Calculated properties

At the r²SCAN level, B2 YbZn (space group Pm-3m) shows a volume of the conventional unit cell of 44.54 Å³ and a number of atoms in the cell of 2.
According to RPBE, ordered CsTa₀.₅Nb₀.₅O₃ (space group P4/mmm, tetragonal) has a volume of the conventional unit cell of 145.0 Å³ and a number of atoms in the cell of 10.
According to SevenNet-l3i5+D3(BJ) (machine-learned potential), GeO₈Zr₃ (space group I-42m, tetragonal) has a volume of the conventional unit cell (24 atoms) of 268.7 Å³.
According to PBE, calcium metatantalate (space group P4₂/mnm, tetragonal) has a volume of the conventional unit cell of 231.7 Å³, a number of formula units Z of 2 and a volume per atom of 12.87 Å³.
At the PBEsol level, Fe₅Ni₂PdPt₂ (space group P4/mmm, tetragonal) shows a volume of the conventional unit cell (Z = 1) of 123.7 Å³.
According to r²SCAN, InPtY (space group P-62m, hexagonal) has a volume of the conventional unit cell of 195.1 Å³, a number of formula units Z of 3 and a volume per atom of 21.68 Å³.
According to OFR2, PtRhSb₂ (space group Pmma, orthorhombic) has a volume of the conventional unit cell of 157.7 Å³ and a number of formula units Z of 2.
At the r²SCAN level, EuIn₂ (space group Imma, orthorhombic) shows a volume of the conventional unit cell (12 atoms) of 338.3 Å³.
According to HISS+SOC, AuCuGaInTe₄ (space group I-4, tetragonal) has a volume of the conventional unit cell (16 atoms) of 476.6 Å³.
At the r²SCAN level, KO₆OsU (space group F-43m, cubic) shows a volume of the conventional unit cell of 520.9 Å³, a number of formula units Z of 4 and a volume per atom of 14.47 Å³.
According to PET-OMAD-S (machine-learned potential), CdHgTe2 (space group P-4m2) has a volume of the conventional unit cell of 137.8 Å³ and a number of atoms in the cell of 4.
At the PET-OMAD-S (machine-learned potential) level, ordered PbZnSe₁.₅Te₀.₅ (space group Pm, monoclinic) shows a volume of the conventional unit cell (8 atoms) of 223.7 Å³.
At the r2SCAN+rVV10 level, Cu₄I₂O (space group Cm, monoclinic) shows a volume of the conventional unit cell (56 atoms) of 1159 Å³ and a volume per atom of 20.70 Å³.
According to PBEsol, AgInNi (space group I4mm, tetragonal) has a volume of the conventional unit cell of 94.21 Å³ and a number of formula units Z of 2.
According to PET-OMat-S (machine-learned potential), ErLiS₂ (space group R-3m, rhombohedral) has a volume of the conventional unit cell (hexagonal axes, Z = 3) of 240.1 Å³.
At the r²SCAN level, CaS2O7 (space group C2) shows a volume of the conventional unit cell (20 atoms) of 295.2 Å³.